Simulation summary

PuTaN3 (Pnma); r2SCAN shifted to the HSE06 gap; computed energy difference ΔE (absorption onset minus band gap) 0.10 eV; direct absorption edge (α = 10 μm⁻¹) 1.84 eV; direct absorption coefficient at 589 nm 26 per μm; ideal PCE at 0.5 μm absorber thickness (direct transitions only) 29.8 %
Ni2Ir (C2/m); r2SCAN meta-GGA; size of the spin moment per nickel atom with spin-orbit interaction included 0.78 Bohr magnetons; size of the spin moment per iridium atom with spin-orbit interaction included 0.64 Bohr magnetons; net spin moment with SOC 2.10 μB per formula unit
TlSrVS4 (P2_1/m); r2SCAN+rVV10; computed smallest direct gap 1.69 eV; computed band gap including spin-orbit coupling 1.65 eV
brownmillerite Sr2In2O5 (Ima2), Cl on O's site, site 8c at 0.14 0.08 0.44; HSE06 hybrid DFT; ε(+1/0) − E_v 2.28 eV; E_c − ε(+1/0) 0.03 eV; ε(0/-1) − E_v 2.28 eV; E_c − ε(0/-1) 0.03 eV
orpiment (As2S3), calculated at 600 K; r2SCAN+rVV10; phononic part of the thermal conductivity for heat flow along the crystallographic a axis 1.4 W/(m K); phonon thermal conductivity along b 0.50 W/(m K); c-axis lattice thermal conductivity 2.9 W/(m K)
Mn5GaN2 (Cmcm); r2SCAN meta-GGA; largest atom-resolved magnetic moment 3.24 Bohr magnetons; J_s 0.80 T; absolute value of the spin polarization at E_F 8 %; min(E_non-FM) − E_FM -117 meV per magnetic atom
CuZnGaSe3 (Cm), Ga vacancy; r2SCAN with HSE06 band edges (remark: further charges may be stable); number of unpaired electrons per defect of charge -2 1; number of unpaired electrons per defect of charge -3 0.00
Zr4PdAs (P4/mcc); r2SCAN meta-GGA; intraband plasma frequency 2.83 eV; Fermi velocity v_F (rms) 2.66 ×10⁵ m/s; figure of merit ρ_0λ 18.3 ×10⁻¹⁶ Ω m²; lowest free-carrier plasma energy 2.63 eV; Drude plasma energy (maximum over directions) 3.19 eV; product of bulk resistivity and mean free path (ρ_0λ) along the optimal axis 17.4 ×10⁻¹⁶ Ω m²